DFT results

Crystal  Space group  System  Theory  Remark  Result
K6PbMgSc4S12  P2/m  -  HSE06 hybrid DFT  -  D_calc 3.05 g/cm3
ordered Hf0.5Ti1.5Cu  P4mm  -  r2SCAN meta-GGA  -  electric field gradient Vzz at Hf -8.26 ×10²¹ V/m²; Hf quadrupolar asymmetry parameter ηQ 0.00; magnitude of the Hf quadrupole coupling constant 673 MHz; highest Hf NQR frequency 144 MHz
La2YPt4Ge3  P-4m2  -  r2SCAN meta-GGA  -  total DOS at the Fermi energy calculated with SOC 0.67 per eV per atom
RbIn5Br6  C2/m  -  r2SCAN+rVV10 shifted to the HSE06 gap  -  n(0) 2.28; high-frequency dielectric constant 5.21; optical constant n at 589 nm 2.56; long-wavelength birefringence 0.017; birefringence Δn at 589 nm 0.033; photon energy hν at the 1 per micron onset of direct absorption 2.24 eV
CdHgZnS3  Imm2  -  Stillinger-Weber (force field)  -  volume 23 A^3/atom
CsF6Fe  R-3  -  vdW-DF-cx  doubtful  electron band mass 5.14 m₀
CrK2MoN4  P1  -  r2SCAN meta-GGA  -  ⟨q_Bader⟩(K) 0.83 e; ⟨q_Bader⟩(Cr) 1.74 e; ⟨q_Bader⟩(Mo) 2.15 e; ⟨q_Bader⟩(N) -1.39 e
La2RuRhP2O2  P-4m2  -  r2SCAN meta-GGA  -  electric field gradient Vzz at La 2.25 ×10²¹ V/m²; La quadrupolar asymmetry parameter ηQ 0.42; magnitude of the La quadrupole coupling constant 11.2 MHz; highest La NQR frequency 2.35 MHz; electric field gradient Vzz at Rh 2.22 ×10²¹ V/m²; Rh quadrupolar asymmetry parameter ηQ 0.00
AlIn2Sb3  P3m1  -  r2SCAN meta-GGA  -  lowest zone-center optical phonon frequency (negative if imaginary) 32.86 1/cm; orientation-averaged phonon thermal conductivity at 300 K 13.77 W/m-K; phonon thermal conductivity perpendicular to the c-axis at 300 K 14.93 W/m-K; κL,c(300 K) 11.44 W/m-K; isotropic average of the lattice thermal conductivity tensor at 300 K in the absence of isotopic disorder 13.89 W/m-K
As2BaO8Sc  C2/m  -  r2SCAN meta-GGA  -  electron effective mass mn* (density of states) 2.4 m₀; conduction-band effective DOS at 300 K 9.3e+19 per cm³; ΔE to next CB (same spin) 3.79 eV; energy offset to the CBM of the other spin channel 3.33 eV; hole effective mass 2.5 m₀; mh* (DOS) 3.4 m₀
GeMnNi  P4/nmm  -  r2SCAN with spin–orbit coupling  -  spin part of the magnetisation 0.92 T
Sr5OS4  I4  electrons  HSE06 with spin–orbit coupling  -  (S²σ/τ)_max at T = 300 K 11 ×10¹⁰ W/(m K² s); (S²σ/τ)_max at T = 600 K 27 ×10¹⁰ W/(m K² s); (S²σ/τ)_max at T = 900 K 44 ×10¹⁰ W/(m K² s)